Crystal & Space group & Case & Functional & Result \\
\hline
SrZrAu2Zn2 & P-3m1 & - & DFT (PBEsol) & lowest optical phonon frequency at Γ (imaginary shown as negative) 64.85 cm⁻¹; phonon-limited basal-plane resistivity at 300 K 24.70 μΩ-cm; phonon contribution to the c-axis resistivity at 300 K 94.16 μΩ-cm; electron-phonon coupling strength λ 0.441; electron MFP at 300 K 5.213 nm \\
calcium magnesium oxide Ca$_{3}$MgO$_{4}$ & Pmmm & Au dopant on a Mg site (AuMg), 1/4 substitution & BLYP+U & total spin magnetic moment of the cell 0.999 μ_B; largest atomic spin magnetic moment 0.435 μ_B \\
intermetallic Sr$_{2}$MgAu$_{3}$Zn$_{4}$ & P$\bar{4}$m2 & - & r2SCAN meta-GGA & CIE L* 88; a* -1; b* coordinate in CIELAB colour space 5; C* (CIELAB color) 5 \\
Na3PO4·3H2O & R3 & - & r2SCAN meta-GGA & m$_{h}$ (∥ ab) 22 m_0; m*$_{h}$,∥c 33 m_0 \\